DFT results

* IrZn₂Al (space group I4/mmm, No. 139): r2SCAN bare intraband plasma frequency ħω_p 5.97 eV, smallest principal Drude plasma energy ħω_p 4.44 eV, first (lowest) plasmon energy 16.98 eV, αs (opaque sample) 48 %, visible light transmittance of a 10 nm film 31 %, width of the photon-energy range with hyperbolic dispersion 0.12 eV
* Ca2Pd5Au12 (space group R-3m): r2SCAN bare intraband plasma frequency ħω_p 4.52 eV, smallest principal Drude plasma energy ħω_p 4.06 eV, −Re(ε)/Im(ε) at a wavelength of 633 nm 0.29, αs (opaque sample) 39 %, visible light transmittance of a 10 nm film 29 %, width of the photon-energy range with hyperbolic dispersion 0.00 eV
* SrCu₃Sb₂ (space group C2/m, No. 12): r2SCAN bare intraband plasma frequency ħω_p 3.24 eV, smallest principal Drude plasma energy ħω_p 1.99 eV, first (lowest) plasmon energy 13.65 eV, αs (opaque sample) 53 %, visible light transmittance of a 10 nm film 29 %, width of the photon-energy range with hyperbolic dispersion 0.00 eV
* LaMgSi (space group C2/m): r2SCAN bare intraband plasma frequency ħω_p 2.23 eV, smallest principal Drude plasma energy ħω_p 1.66 eV, first (lowest) plasmon energy 12.81 eV, αs (opaque sample) 47 %, visible light transmittance of a 10 nm film 24 %, width of the photon-energy range with hyperbolic dispersion 0.00 eV